orthorhombic SrSc2O4 in Cmcm by r²SCAN → modulus of rigidity 86 GPa, Young modulus 217 GPa
ThP2 in Pnma by r²SCAN → modulus of rigidity 58.7 GPa, Young modulus 148 GPa, ν 0.26, crystal density 7.39 g/cm³, bulk modulus 103 GPa, AU 0.33
B2 NiAl in Pm-3m by r²SCAN → modulus of rigidity 84.9 GPa, Young modulus 220 GPa, ν 0.29, crystal density 6.06 g/cm³, bulk modulus 178 GPa, AU 1.8; vs measured: shear modulus = 71.5 GPa (B2, 298 K), Young's modulus = 184 GPa (293 K), Poisson's ratio = 0.313 (298 K), density = 5.86 g/cm³, bulk modulus = 166 GPa
monoclinic Ca3Ag4Si2 in C2/m by r²SCAN → modulus of rigidity 19.5 GPa, Young modulus 51.5 GPa, ν 0.32, crystal density 4.97 g/cm³, bulk modulus 34.1 GPa, AU 3.5
tetragonal ThNCl in P4/nmm by r²SCAN → modulus of rigidity 44.8 GPa, Young modulus 115 GPa, ν 0.28, crystal density 7.98 g/cm³, bulk modulus 85.3 GPa, AU 1.2
orthorhombic Zn2Br3Cl in Pmm2 by r²SCAN+rVV10 → modulus of rigidity 10.1 GPa, Young modulus 25.9 GPa, ν 0.28, crystal density 4.18 g/cm³, bulk modulus 18.1 GPa, AU 2.9
chalcopyrite InGaP2 in I-42d by r²SCAN → modulus of rigidity 44 GPa, Young modulus 112 GPa
orthorhombic Sr3PtBi2 in Pnma by r²SCAN+rVV10 → modulus of rigidity 23 GPa, Young modulus 57 GPa